Simulation summary

LAK gives Zn2SrP2 (P-3m1, trigonal) a conventional cell volume (5 atoms) of 105.9 Å³. HSEsol gives chalcopyrite copper aluminium diselenide a conventional cell volume (16 atoms) of 340.2 Å³. BEEF-vdW gives Ga2Pt4CaSr3 (C2, monoclinic) a conventional cell volume of 481.0 Å³ and a number of atoms in the cell of 20. r2SCANh gives Be2Zn2MgSe5 (P1, triclinic) a conventional cell volume of 209.1 Å³ and a number of formula units Z of 1. PBE0 gives HfZnF6 (Fm-3m, cubic) a conventional cell volume of 524.2 Å³, a number of formula units Z of 4 and a volume per atom of 16.38 Å³. r²SCAN predicts that zinc-blende GaN (F-43m) has a conventional cell volume of 91.00 Å³ and a number of formula units Z of 4. PET-OMat-S (machine-learned potential) gives fcc cobalt a conventional cell volume of 43.50 Å³ and a number of atoms in the cell of 4. HSE predicts that δ-YH2 (Fm-3m) has a conventional cell volume (12 atoms) of 139.9 Å³ and a volume per atom of 11.65 Å³.